{"formula": "WCaON2", "sg": "P1, triclinic", "xc": "r2SCAN + SOC", "remark": "The undoped crystal's own electrons and holes change the coefficient by 10 μV/K or more up to 10¹⁸ per cm³ at 900 K, and the second set's often at heavier doping and lower temperature too. Those values hang on the gap, and on giving electrons and holes the same relaxation time. r2SCAN usually makes a gap too narrow. HSE06 gives these bands a gap of 1.62 eV", "intrinsic charge-carrier density (n_i, 600 K) [cm^-3]": 6.3e+15, "intrinsic charge-carrier density (n_i, 900 K) [cm^-3]": 3.7e+17}
{"formula": "C12H10ClNO2Ru", "sg": "P-1, triclinic", "xc": "r2SCAN + SOC", "spin splitting ΔE_VB [meV]": 0.00, "linear-in-k valence-band spin-splitting parameter [eV Å]": 0.00, "conduction-band spin splitting [meV]": 0.00, "conduction-band spin-splitting coefficient α [eV Å]": 0.00}
{"formula": "HfZnMgO4", "sg": "Imma, orthorhombic", "case": "evaluated at temperature T = 600 K", "xc": "r2SCAN", "median MFP of heat-carrying phonons [nm]": 42, "median heat-carrier speed [km s⁻¹]": 3.1, "median relaxation time of heat-carrying phonons [ps]": 12}
{"formula": "Pd4ZrHf2Sb4", "sg": "I-42m, tetragonal", "case": "electrons", "xc": "HSE06 + SOC", "300 K Seebeck coefficient when doped to 1e+18 carriers per cubic centimeter [μV K⁻¹]": -483, "300 K Seebeck coefficient when doped to 1e+19 carriers per cubic centimeter [μV K⁻¹]": -297, "300 K Seebeck coefficient when doped to 1e+20 carriers per cubic centimeter [μV K⁻¹]": -164, "300 K Seebeck coefficient when doped to 1e+21 carriers per cubic centimeter [μV K⁻¹]": -62}
{"formula": "SnFeLaCaO6", "sg": "Pc, monoclinic", "xc": "r2SCAN+U", "⟨q_Bader⟩(Ca) [e]": 1.61, "⟨q_Bader⟩(La) [e]": 2.16, "⟨q_Bader⟩(Fe) [e]": 1.94, "⟨q_Bader⟩(Sn) [e]": 2.53, "⟨q_Bader⟩(O) [e]": -1.37}
{"formula": "MnZnTeO6", "sg": "P-31c, trigonal", "xc": "r2SCAN+U", "energy above the ground-state hull [meV atom⁻¹]": 0.0, "density [g cm⁻³]": 5.92, "formation energy with SOC [eV per atom]": -1.519}
{"formula": "Ti3Mg2O8", "sg": "P63mc, hexagonal", "case": "Nb_{Ti} center", "xc": "DD-RSH-CAM", "remark": "further charges may be stable", "(+/0) level relative to the valence band maximum [eV]": 4.40}
{"formula": "ZnCu2GeSe2S2", "sg": "Pmn21, orthorhombic", "xc": "r2SCAN", "maximum longitudinal piezoelectric stress coefficient [C m⁻²]": 0.06, "largest longitudinal piezoelectric modulus d [pC/N]": 0.5, "maximum shear piezoelectric response d_shear [pC/N]": 1.1, "magnitude of d_h [pC/N]": 1.0, "maximum longitudinal piezoelectric voltage coefficient g_33* [mV m/N]": 4.8, "max. thickness-mode k² [%]": 0.0}
{"formula": "ordered In0.2Ga0.8Sb", "sg": "R3m, rhombohedral", "case": "Li_{In} center", "xc": "the study of a defect (r2SCAN+rVV10, against HSE06's band edges)", "formation energy of the defect with the Fermi level at mid-gap, under growth conditions that favour it [eV]": 0.77}
{"formula": "Ti5Mn3Ca3Sr5O24", "sg": "P1, triclinic", "xc": "r2SCAN+U", "depth of the opposite-spin VBM below the overall VBM [eV]": 0.03, "onset of opposite-spin states above the bottom of the conduction band [eV]": 0.01}
{"formula": "Ag2CaS2", "sg": "P-3m1, trigonal", "case": "under 10 GPa", "xc": "HSE03", "calculated electronic band gap [eV]": 1.86}
{"formula": "Mg2Ni3IrSi4", "sg": "P-4m2", "xc": "r2SCAN", "ε_2^inter(3 eV)": 11, "ε_2^inter(5 eV)": 7.3}
{"formula": "ordered W0.5Mo0.5Se0.5S1.5", "sg": "P3m1, trigonal", "case": "electrons", "xc": "r2SCAN + SOC", "remark": "The undoped crystal's own electrons and holes change the coefficient by 10 μV/K or more up to 10¹⁸ per cm³ at 900 K, and the second set's often at heavier doping and lower temperature too. Those values hang on the gap, and on giving electrons and holes the same relaxation time. r2SCAN usually makes a gap too narrow. HSE06 gives these bands a gap of 1.08 eV", "300 K Seebeck coefficient when doped to 1e+18 carriers per cubic centimeter [μV K⁻¹]": -479, "300 K Seebeck coefficient when doped to 1e+19 carriers per cubic centimeter [μV K⁻¹]": -281, "300 K Seebeck coefficient when doped to 1e+20 carriers per cubic centimeter [μV K⁻¹]": -93, "300 K Seebeck coefficient when doped to 1e+21 carriers per cubic centimeter [μV K⁻¹]": -60}
{"formula": "NiCo8Zr3", "sg": "R3m, rhombohedral", "xc": "r2SCAN", "ρλ along the worst axis [×10⁻¹⁶ Ω m²]": 26.9, "current spin polarization [%]": 66}
{"formula": "WC-type ZrTe", "case": "evaluated at temperature T = 600 K", "xc": "r2SCAN", "remark": "metallic, and in good metals electrons carry most of the heat; the lattice part leaves out scattering by electrons, so may be too high", "κ_L along a [W/m·K]": 9.2, "lattice thermal conductivity along the b axis [W/m·K]": 9.2, "lattice thermal conductivity along the c axis [W/m·K]": 18}
{"formula": "InZnMg6Ba2", "sg": "R-3m, rhombohedral", "xc": "r2SCAN", "incompressibility [GPa]": 30}